Simulation summary

Crystal, Functional, Remark, WF_eff [eV]
Ru3Si gate electrode on a-ZrO2, r²SCAN, a learned potential made the glass; this method failed a lab check: effective work function on HfO₂, 4.412
crystalline Mo3WN4 on amorphous ZrO2 with 4.5 O/nm² between them, r²SCAN, a learned potential made the glass; this method failed its lab check, 4.870
crystalline NbTaN2 on amorphous HfO2 with 2 O/nm² between them, r²SCAN, a learned potential made the glass; this method failed its lab check, 4.287
crystalline Tc gate electrode on a-Al2O3, r²SCAN, a learned potential made the glass; this method failed its lab check, 4.566
La3Pt on amorphous ZrO2, r²SCAN, a learned potential made the glass; this method failed a lab check: effective work function on HfO₂, 3.538
largely disordered Y3Ir on amorphous Al2O3, r²SCAN, a learned potential made the glass; this method failed its lab check, 3.333
crystalline Ru3Hf gate electrode on a-HfO2, r²SCAN, a learned potential made the glass; this method failed its lab check, 4.213